DFT results

Q: What does r2SCAN+rVV10 with HSE06 band edges give for Ca<sub>4</sub>Sb<sub>2</sub>O (001) contacted by ThRh<sub>3</sub> (100) (remark: this method failed a lab check: a barrier's change between two metals on one substrate)?
A: The electron barrier height is 0.29 eV and the hole barrier height is 1.08 eV.

Task: estimate the r2SCAN meta-GGA result for Cs<sub>4</sub>Cu<sub>3</sub>F<sub>10</sub> (C2).
Answer: electron effective mass for density of states calculations 15 mₑ, effective density of states for electrons at T = 300 K 1.5e+21 cm^-3, separation between the lowest conduction band and the next one of the same spin 0.02 eV, energy separation to the opposite-spin conduction band minimum 3.11 eV, hole mass 5.4 mₑ and density-of-states mass m<sub>d</sub>* for holes 6.4 mₑ

Q: What does r2SCAN+U give for In3UI2Cl6 (C2/m)?
A: The volume is 34.2 Å3/atom.

Q: What does r2SCAN with HSE06 band edges give for Ba on Rb's site in Rb2Cu2TiS4 (P42/mcm) (remark: further charges may be stable)?
A: The (0/+) CTL above the VBM is 2.02 eV and the (0/+) CTL below the CBM is 0.62 eV.